Simulation summary

We ran r²SCAN on non-crystalline Zr₀.₇₉Nb₀.₂₁ (remark: a learned potential made the glass) and found that its density is 6.835 g/cm³, its mean coordination is 12.345, its mean bond length is 3.165 Å and its formation energy is 0.146 eV/atom.